DFT results

tetragonal Y$_{5}$Ru$_{2}$Bi (I4/mcm) | r2SCAN meta-GGA | G 23.0 GPa | Young's modulus E 61.2 GPa | transverse contraction ratio 0.33 | density 6.88 g cm⁻³ | bulk modulus −V(∂P/∂V) 57.7 GPa | elastic anisotropy (universal index) 0.40
triclinic C$_{12}$H$_{20}$N$_{2}$O$_{6}$ (P$\bar{1}$) | r2SCAN+rVV10 | V$_{zz}$ at the N nucleus -6.08 ×10²¹ V/m² | asymmetry parameter of the electric field gradient at N 0.31 | N quadrupolar coupling magnitude 3.01 MHz | highest nuclear quadrupole resonance frequency of nitrogen 2.49 MHz
monoclinic GaIrS$_{3}$ (P2$_{1}$/m), temperature: 300 K | r2SCAN+rVV10 | κ$_{ph}$ 16 W/m·K | κ$_{L}$ (isotopically pure) 17 W/m·K | lattice thermal conductivity κ$_{L}$ for 100 nm grains 7.6 W/m·K | lattice thermal diffusivity 9.0 mm²/s | constant-volume volumetric heat capacity ρc_v 1.82 MJ/(m³ K) | heat-capacity-weighted anharmonic linewidth (% of frequency) 1.1
orthorhombic Ba$_{6}$SrYb$_{2}$Al$_{6}$O$_{18}$ (Pnnm) | r2SCAN meta-GGA | atomic volume 16 Å^3/atom
tetragonal Ti$_{3}$Cu$_{2}$Ga (P4/mmm) | r2SCAN meta-GGA | atomic volume 15 Å^3/atom
tetragonal Rb$_{2}$MnSnS$_{4}$ (I$\bar{4}$2m) | TASK | net spin moment 0.0 μ_B/atom
monoclinic Li$_{4}$MnSbO$_{6}$ (C2) | r2SCAN+U shifted to the HSE06 gap | static refractive index n(0) 1.88 | optical dielectric constant 3.52 | real refractive index (589 nm) 1.92 | Δn (long-wavelength limit) 0.133 | Δn at 589 nm 0.151 | V$_{d}$ 26
Ba2Ge (Pnma), (001) surface | r2SCAN meta-GGA | γ$_{surf}$ 0.4 J m⁻²
monoclinic Mg$_{2}$Sn$_{3}$O$_{8}$ (C2/m), temperature: 600 K | r2SCAN meta-GGA | median free path of the heat carriers 31 nm | median v$_{g}$ (heat carriers) 3.5 km s⁻¹ | median heat-carrier lifetime 7.8 ps
I4/mcm Mo5Ge3(100) on P4/mbm RbAlF4(001) | r2SCAN+rVV10 (remark: this method failed a lab check: work of separation) | work of interfacial separation 0.284 J m⁻²
orthorhombic NiIr$_{2}$ (Immm) | r2SCAN meta-GGA | small-sphere absorption in water over the 400–700 nm range 7.7 μm²/μm³ | small-sphere absorption in water over the 700–1350 nm range 2.0 μm²/μm³
MnRuIr2 (I4/mmm) | r2SCAN meta-GGA | mean atoms-in-molecules (AIM) charge on Mn 0.93 e | mean atoms-in-molecules (AIM) charge on Ru 0.11 e | mean atoms-in-molecules (AIM) charge on Ir -0.52 e
tetragonal LaZn$_{2}$In$_{2}$ (I4/mmm) | r2SCAN meta-GGA | V$_{zz}$ at the La nucleus 5.96 ×10²¹ V/m² | asymmetry parameter of the electric field gradient at La 0.00 | La quadrupolar coupling magnitude 29.7 MHz | highest nuclear quadrupole resonance frequency of lanthanum 6.36 MHz | V$_{zz}$ at the Zn nucleus -1.63 ×10²¹ V/m² | asymmetry parameter of the electric field gradient at Zn 0.00
trigonal LaMo(PO$_{4}$)$_{2}$ (P$\bar{3}$m1) | r2SCAN+U | atomic volume 14 Å^3/atom
interface of In$_{0.5625}$Ga$_{0.4375}$P with AlP$_{0.375}$Sb$_{0.625}$, pseudomorphic on InP(001) | HSE06 + spin-orbit coupling | CBM of AlP$_{0.375}$Sb$_{0.625}$ relative to In$_{0.5625}$Ga$_{0.4375}$P 0.306 eV | VBM of In$_{0.5625}$Ga$_{0.4375}$P relative to AlP$_{0.375}$Sb$_{0.625}$ -0.283 eV | theoretical bandgap of In$_{0.5625}$Ga$_{0.4375}$P 1.36 eV | theoretical bandgap of AlP$_{0.375}$Sb$_{0.625}$ 1.38 eV
zircon-type NbBO$_{4}$(100) on top of orthorhombic AlInN$_{2}$(010) [wurtzite (10-10)] | r2SCAN+rVV10 | work of interfacial separation 1.04 J m⁻² | shortest nearest-neighbour distance across the interface 1.91 angstrom | interfacial dipole shift 1.09 eV